First-principles data

## SrRu(PO4)2 [C2/m]
r²SCAN shifted to the HSE06 gap results
calculated E_onset − Eg: 0.09 eV
optical absorption edge at 10 μm⁻¹ (direct transitions only): 3.20 eV
absorption coefficient at 589 nm from direct transitions: 0.00 per μm
maximum theoretical PV efficiency for a 0.5-micrometer-thick absorber (direct absorption only): 8.4 %

## Ba3Pa2As2O5 [I4/mmm]
r²SCAN shifted to the HSE06 gap results
calculated E_onset − Eg: 0.59 eV
optical absorption edge at 10 μm⁻¹ (direct transitions only): 2.49 eV
absorption coefficient at 589 nm from direct transitions: 0.74 per μm
maximum theoretical PV efficiency for a 0.5-micrometer-thick absorber (direct absorption only): 18.1 %

## Rb2P3 [Fmmm]
r²SCAN+rVV10 shifted to the HSE06 gap results
calculated E_onset − Eg: 0.47 eV
optical absorption edge at 10 μm⁻¹ (direct transitions only): 2.03 eV
absorption coefficient at 589 nm from direct transitions: 11 per μm
maximum theoretical PV efficiency for a 0.5-micrometer-thick absorber (direct absorption only): 19.2 %

## C4H4Mo2N2O6 [Pbca]
r²SCAN+rVV10 shifted to the HSE06 gap results
calculated E_onset − Eg: 0.89 eV
optical absorption edge at 10 μm⁻¹ (direct transitions only): 3.79 eV
absorption coefficient at 589 nm from direct transitions: 0.00 per μm
maximum theoretical PV efficiency for a 0.5-micrometer-thick absorber (direct absorption only): 3.5 %

## Sn2PoS6 [P-31m]
r²SCAN+rVV10 shifted to the HSE06 gap results
calculated E_onset − Eg: 0.59 eV
optical absorption edge at 10 μm⁻¹ (direct transitions only): 2.56 eV
absorption coefficient at 589 nm from direct transitions: 0.00 per μm
maximum theoretical PV efficiency for a 0.5-micrometer-thick absorber (direct absorption only): 8.9 %

## Cs2GaSb2 [Pnma]
r²SCAN+rVV10 shifted to the HSE06 gap results
calculated E_onset − Eg: 0.02 eV
optical absorption edge at 10 μm⁻¹ (direct transitions only): 1.92 eV
absorption coefficient at 589 nm from direct transitions: 11 per μm
maximum theoretical PV efficiency for a 0.5-micrometer-thick absorber (direct absorption only): 30.7 %

## Cs3YU2Te6 [C2/m]
r²SCAN+rVV10 shifted to the HSE06 gap results
calculated E_onset − Eg: 0.09 eV
optical absorption edge at 10 μm⁻¹ (direct transitions only): 1.60 eV
absorption coefficient at 589 nm from direct transitions: 3.7 per μm
maximum theoretical PV efficiency for a 0.5-micrometer-thick absorber (direct absorption only): 28.7 %

## MgSn3Cl8 [C222]
r²SCAN+rVV10 shifted to the HSE06 gap results
calculated E_onset − Eg: 0.05 eV
optical absorption edge at 10 μm⁻¹ (direct transitions only): 2.72 eV
absorption coefficient at 589 nm from direct transitions: 0.00 per μm
maximum theoretical PV efficiency for a 0.5-micrometer-thick absorber (direct absorption only): 13.2 %